First-principles data

Ca2CeO4 (Pbam) by hybrid DFT (HSE06) → cell volume (Z = 2) 202.2 Å³
B2LaO6Y (Pmn2_1) by hybrid DFT (HSE06) → cell volume 230.8 Å³, number of atoms in the cell 20
EuPt (P6_3/mmc) by DFT (PBEsol) → cell volume 98.32 Å³, number of atoms in the cell 4
AgBaNaSiTe4 (I-4) by DFT (r2SCAN) → cell volume (Z = 2) 538.7 Å³
LiNi2Si (Fm-3m) by DFT (r2SCAN) → cell volume 165.1 Å³, number of atoms in the cell 16
IrRh2Zn (I-4m2) by SCAN+rVV10 → cell volume (Z = 2) 106.8 Å³
As3O2S3 (I4/mmm) by r2SCAN+D3(BJ) → cell volume 509.2 Å³, number of atoms in the cell 32, volume per atom 15.91 Å³
zinc orthogermanate (Cmmm) by DFT (r2SCAN) → cell volume 145.3 Å³, number of formula units Z 2, volume per atom 10.38 Å³
Au2CdGeSSeTe2 (Cm) by DFT (PBEsol) → cell volume (Z = 2) 429.0 Å³
InAl (Cmmm) by DFT (r2SCAN) → cell volume 84.86 Å³, number of atoms in the cell 4
Ge5SSeTe3 (Cm) by PET-OMAD-S (machine-learned potential) → cell volume 482.5 Å³, number of formula units Z 2
Hf2PtS2Se4 (P3m1) by r2SCAN+D4 → cell volume (Z = 1) 212.5 Å³
FeO5SbSr (P-1) by r2SCAN+U → cell volume 217.6 Å³, number of formula units Z 2, volume per atom 13.60 Å³
moganite (silicon(IV) oxide) (C2/c) by DFT (LDA) → cell volume 415.1 Å³, number of atoms in the cell 36, volume per atom 11.53 Å³
C5H3I2N (Fmm2) by DFT (LDA) → cell volume 640.1 Å³, number of atoms in the cell 44
orthorhombic perovskite yttrium indate by DFT (PBEsol) → cell volume (Z = 4) 256.7 Å³
NbNi2 (Immm) by SevenNet-0 (machine-learned potential) → cell volume (6 atoms) 79.07 Å³
FeNb4Si (P4/mcc) by DFT (PBEsol) → cell volume 189.3 Å³, number of formula units Z 2
Y2BiSbO7 (C2221) by DFT (r2SCAN) → cell volume 603.2 Å³, number of atoms in the cell 44
TaU2 (I4/mmm) by MACE-MPA-0 (machine-learned potential) → cell volume (6 atoms) 118.3 Å³, volume per atom 19.72 Å³
CuLaZn (P-62m) by DFT (r2SCAN) → cell volume 188.3 Å³, number of formula units Z 3
B4InMg (P6/mmm) by DFT (r2SCAN) → cell volume 61.95 Å³, number of formula units Z 1, volume per atom 10.33 Å³
scandium sesquitelluride (C2/m) by PET-MAD-S 1.6 (machine-learned potential) → cell volume 603.1 Å³, number of atoms in the cell 20, volume per atom 30.15 Å³
GeO2 (C2221) by PET-OMAD-S (machine-learned potential) → cell volume (Z = 8) 392.2 Å³
BaPdSr3 (I4mm) by DFT (PBEsol) → cell volume (10 atoms) 448.1 Å³
spinel cadmium iron oxide (Fd-3m) by revPBE+D3 → cell volume 670.3 Å³, number of formula units Z 8
BiGePd (C2/m) by MACE-MPA-0 (machine-learned potential) → cell volume 275.9 Å³, number of atoms in the cell 12
AsB4NP2 (Amm2) by PET-OMat-S (machine-learned potential) → cell volume (Z = 2) 173.6 Å³
BaCuLuNiO5 (P4mm) by MACE-MPA-0 (machine-learned potential) → cell volume (9 atoms) 112.9 Å³, volume per atom 12.55 Å³
FeMn2Pb (P4/mmm) by DFT (r2SCAN) (remark: doubtful) → cell volume (Z = 1) 67.41 Å³
WSe3 (Im-3) by DFT (r2SCAN) → cell volume (Z = 8) 716.2 Å³
dizirconium carbide (R-3m) by DFT (r2SCAN) → cell volume (hexagonal axes) 156.0 Å³, number of formula units Z 3